Within hybrid DFT (HSE06), boron carbide (No. 8) (temperature: 300) is found to have a HSE06 lattice thermal conductivity κ_lat in the c direction at 300 K from the phonon Boltzmann equation of 171.93 W/m-K. In experiments on B4C (R-3m), the thermal conductivity is 29 W/(m K) (ceramic, hot pressed).

Within hybrid DFT (HSE06), Sn2GeRuS4 (No. 36) (temperature: 300) is found to have a HSE06 lattice thermal conductivity κ_lat in the c direction at 300 K from the phonon Boltzmann equation of 3.75 W/m-K.

SrSe3 (No. 113) (temperature: 300) was studied in hybrid DFT (HSE06), where its HSE06 lattice thermal conductivity κ_lat in the c direction at 300 K from the phonon Boltzmann equation equals 0.79 W/m-K.

SnMg2GeN4 (No. 82) (temperature: 300) was studied in hybrid DFT (HSE06), where its HSE06 lattice thermal conductivity κ_lat in the c direction at 300 K from the phonon Boltzmann equation equals 51.72 W/m-K.

ZnAlSbTe (R3m) (temperature: 300) was studied in HSE06+D3, where its HSE06 lattice thermal conductivity κ_lat in the c direction at 300 K from the phonon Boltzmann equation equals 16.91 W/m-K.